First-principles data

MnPTe3 (C2)
functional: rev-vdW-DF2
magnetic moment: 0.07 μB per formula unit

Lu2Mn3NiSn4 (C222, No. 21)
functional: r²SCAN
remark: another spin order may be lower
total spin moment: 11.93 μB/formula unit

CsNaVF2Br4 (I-4m2)
functional: r²SCAN
remark: another spin order may be lower
net moment: 1.00 μB/formula unit

CaLaGdCu6 (P6/mmm)
functional: r²SCAN
remark: another spin order may be lower
magnetic moment: 7.71 μB per formula unit

Y5In2O (Pnma, No. 62)
functional: r²SCAN
magnetic moment: 1.01 μB/formula unit

Cs2SnGeI6 (I4/m, No. 87)
functional: r²SCAN+rVV10
magnetic moment: 0.00 μB per formula unit

Cs2OsCl2Br4 (I4/mmm, No. 139)
functional: GGA-PBEsol
remark: another spin order may be lower
net moment per formula unit: 2.00 μB

PCl9 (P-42_1m, No. 113)
functional: r²SCAN+D4
net moment: 0.00 μB/formula unit

FePt6Ni (P4/mmm, No. 123)
functional: r²SCAN
total spin moment per formula unit: 1.90 μB

SrCoZnP (P4/nmm)
functional: r²SCAN
magnetic moment: 0.50 μB/formula unit

NaMnCl3 (P6322)
functional: r²SCAN+U
net moment: 0.00 μB/formula unit

Ba2FeBiO6 (Fm-3m)
functional: MS-B86bl
remark: not the ground state
net magnetic moment: 3.02 μB/formula unit